PtPdIn2 in C2/m | DFT-PBE | cell volume (Z = 2): 150.2 Å³ | volume per atom: 18.78 Å³
Sr2Lu2Cu2Se3S3 in Cm | PET-OMAD-S (machine-learned potential) | cell volume: 521.6 Å³ | number of atoms in the cell: 24 | volume per atom: 21.73 Å³